Computed values

ZnSe (at 1 GPa) was studied in GLLB-SC, where its theoretical direct gap E_g,dir equals 2.441 eV. Measurements on ZnSe (F-43m) find a band gap of 2.7 eV (p-type).
Within DFT-r2SCAN, Rb2S [Pnma] is found to have a density of 3.19 g cm⁻³, a formation energy ΔE_cp relative to the most competing phases of 14 meV atom⁻¹ and an E_coh of 2.68 eV atom⁻¹. Measurements on Rb2S (Fm-3m) find a density of 2.91 g/cm³ (293 K). Measurements on Rb2S (antifluorite, Fm-3m) find a cohesive energy of 189 kcal/mol.
Rb5Pd2Cl9 [C2/m] was studied in r2SCAN+rVV10, where its heat of formation equals -1.72 eV atom⁻¹.
Within DFT-r2SCAN, delta′-NbN [P6_3/mmc] (remark: without LO-TO splitting) is found to have a highest-frequency Γ mode without LO–TO splitting of 665 cm⁻¹.